compound	space group	method	remark	enthalpy of mixing ΔH<sub>mix</sub> from the P6/mmm end members SrMgSi<sub>4</sub> and SrMgAl<sub>4</sub> [meV per atom]
SrMgAlSi<sub>3</sub>	P3m1, #156	HSE06	doubtful: it includes the strain energy of another functional's geometry	-52.10